Calculated properties

crystal & symmetry & method & distance to the next valence band [eV] \\
\hline
C$_{10}$H$_6$ClNO & P2$_1$/c, #14 & r²SCAN+rVV10 & 0.00 \\